Simulation summary

According to r²SCAN, Li4BaSr (space group P63mc) has a unit cell volume of 410.8 Å³ and a number of formula units Z of 2.
At the optB88-vdW level, rock-salt lanthanum monosulphide (space group Fm3̄m, No. 225) shows a unit cell volume of 205.1 Å³ and a number of formula units Z of 4.
At the PBE+D3(BJ) level, Sn₃NbS₇Se (space group P3m1, No. 156) shows a unit cell volume of 254.0 Å³ and a number of atoms in the cell of 12.
According to r²SCAN+rVV10, Ti₅AlC₃H (space group P3m1, No. 156) has a unit cell volume of 116.5 Å³ and a number of formula units Z of 1.
According to r²SCAN, Y₃Rh₈B₆ (yttrium rhodium boride) (space group Fmmm, No. 69) has a unit cell volume of 904.4 Å³ and a number of formula units Z of 4.
According to vdW-DF-C09, Ag (metallic silver) has a unit cell volume of 67.37 Å³ and a number of atoms in the cell of 4.
At the r²SCAN-L level, GaAlNP (space group P3m1) shows a unit cell volume (8 atoms) of 121.7 Å³.
According to r²SCAN, HfRh (space group Pm-3m) has a unit cell volume of 34.44 Å³ and a number of formula units Z of 1.
At the MACE-MPA-0 (machine-learned potential) level, Mn₃Ru₂CoAs₃ (manganese ruthenium cobalt arsenide) (space group Amm2, No. 38) shows a unit cell volume (Z = 2) of 258.7 Å³ and a volume per atom of 14.37 Å³.
According to r²SCAN, the Ca-Ag compound Ca₂Ag₅ (space group Ibam, No. 72) has a unit cell volume (28 atoms) of 607.9 Å³.
At the r²SCAN level, Ni₂Co₂Pd₂SiGe₂ (space group Pm, No. 6) shows a unit cell volume of 115.1 Å³ and a number of atoms in the cell of 9.
According to rev-vdW-DF2, NiGeSe₂ (space group P4/nmm, No. 129) has a unit cell volume of 167.7 Å³ and a number of formula units Z of 2.